| Crystal | Symmetry | System | Functional | Remark | Result |
|---|---|---|---|---|---|
| AlAuB₄ | P6/mmm, hexagonal | with the lattice vectors of MgAuB₄ | DFT (r2SCAN) | - | density of states within about 0.2 eV of the Fermi level 0.150 states/eV per atom |
| YCuTe2 | P3m1 | Mg on Y's site, in the growth that favours it most | r²SCAN+rVV10 with HSE06 band edges | - | formation energy with Fermi level in mid gap 0.02 eV |
| Ti₂RuNi₂Al₅ | P4/mmm, tetragonal | - | PET-OMat-S (machine-learned potential) | - | elastic constant C44 111.5 GPa; Poisson's ratio (Hill average) 0.261; longitudinal speed of sound in a polycrystal 6.721 km/s; transverse speed of sound in a polycrystal 3.824 km/s; elastic Debye temperature 524.0 K |
| CaPd₂Zn₉ | P6/mmm, hexagonal | - | DFT (r2SCAN) | - | states at the Fermi level 0.33 per eV per atom |
| amorphous silicon-nitrogen-hydrogen (43 at.% Si, 29 at.% N and 28 at.% H, ρ = 2.331 g/cm³) | - | - | r²SCAN+rVV10 | a learned potential made the glass | Cahill-Pohl minimum thermal conductivity at 300 K 1.4 W/(m K); Cahill-Pohl minimum thermal conductivity at high temperature 1.8 W/(m K); longitudinal speed of sound 7.85 km/s; transverse speed of sound 4.47 km/s |
| Ca₂PtSnO₆ | P2₁/c, monoclinic | - | DFT (r2SCAN) | - | energy above hull 37 meV/atom; cohesive energy 5.13 eV/atom; density 6.79 g/cm³; formation energy with spin-orbit coupling -2.119 eV/atom |
| SrAuSi₃ | I4mm, tetragonal | - | DFT (r2SCAN) | - | plasma energy 5.1 eV; root mean square Fermi speed 0.90 ×10⁶ m/s; states of both spins at Fermi level 0.24 per eV per atom; electron phonon coupling lambda 0.50; transport electron phonon coupling 0.54; phonon energy below which half of the transport coupling lies 18 meV |
| La₆Os₂PtBr₃ | C2/m, monoclinic | - | r²SCAN+rVV10 | - | resistivity times mean free path along worst axis 262 ×10⁻¹⁶ Ω m² |
| Pd₆AuGe | P4/mmm, tetragonal | - | DFT (r2SCAN) | - | states at the Fermi level per eV per atom of its element (Pd 4d) 0.70; states at the Fermi level per eV per atom of its element (Au 5d) 0.25; states at the Fermi level per eV per atom of its element (Ge 4s) 0.19; states at the Fermi level per eV per atom of its element (Ge 4p) 0.25 |
| Cs₂NaAgF₆ | Fm-3m, cubic | - | DFT (r2SCAN) | - | isochoric specific heat at 298 K 0.447 J/(g K) |
| K5NpO4(O2)2 | I-4 | - | DFT (r2SCAN) | - | energy above hull 61 meV/atom; cohesive energy 4.12 eV/atom; density 4.04 g/cm³; formation energy with spin-orbit coupling -1.897 eV/atom |
| CsHg(CO₃)₂ | C2/c, monoclinic | - | DFT (r2SCAN) | - | field gradient Vzz (Cs) 3.03 ×10²¹ V/m²; field gradient's asymmetry (Cs) 0.29; quadrupole coupling size (Cs) 0.252 MHz; highest NQR line (Cs) 0.053 MHz; field gradient Vzz (C) 3.83 ×10²¹ V/m²; field gradient's asymmetry (C) 0.49 |
| CuAu-ordered Ga₀.₅Al₀.₅As | - | hole transport | PBEsol on HSE06 bands+SOC | - | drift mobility at 300 K 260 cm²/(V s); weighted mobility at 300 K 120 cm²/(V s); diffusion coefficient at 300 K 6.7 cm²/s; momentum relaxation time at 300 K 76 fs; acoustic branches share of resistance to nearest 5 percent 20; conductivity mass at 300 K 0.51 m_e |
| cubic ZnTe(110)/cubic InP(110) | - | - | r²SCAN+rVV10 with HSE06 band edges | - | valence offset (film less substrate) 0.29 eV; conduction offset (film less substrate) 0.94 eV |
| Cs3SO4F | P-43m | - | HSE06+BSE | - | binding energy of the lowest direct exciton 1.221 eV; refractive index at 589 nm with excitons 1.630 |
| Cs₂KCmCl₆ | Fm-3m, cubic | - | r²SCAN+rVV10 | - | calculated band gap 4.2 eV |
| Zr₂MnIn | P4/mmm, tetragonal | - | DFT (r2SCAN) | - | density 7.647 g/cm³; mean distance to the nearest neighbour 2.847 Å; lattice constant a 3.252 Å; lattice constant c 7.230 Å; mean distance from the Zr site to its 13 nearest neighbours 3.041 Å |
| Nb₈In | I4/mmm, tetragonal | - | DFT (r2SCAN) | - | resistivity times mean free path along worst axis 15.5 ×10⁻¹⁶ Ω m² |
| SrPb₂MnBr₈ | P2/m, monoclinic | - | r²SCAN+U+rVV10 | - | field gradient Vzz (Mn) 0.81 ×10²¹ V/m²; field gradient's asymmetry (Mn) 0.34; quadrupole coupling size (Mn) 6.43 MHz; highest NQR line (Mn) 1.89 MHz |
| Fr2KInCl6 | Fm-3m | - | HSEsol | - | calculated band gap 5.1 eV |
| Sr₂FeO₃S | P4/nmm, tetragonal | - | DFT (r2SCAN) | - | formation energy -2.3 eV/atom |
| 1T-ZrS₂ | - | - | HSE06+SOC | - | undoped Seebeck coefficient with scattering by density of states (900 K) 314 μV/K |
| HfRhGa | P-62m | (10-10) surface, ending in half a plane of HfRhGa over Ga | DFT (r2SCAN) | - | surface energy 2.1 J/m2 |
| SrPbSn2O6 | R3 | +0.8% uniaxial strain along [0001] | DD-r²SCANH+SOC | - | calculated smallest direct gap 4.600 eV |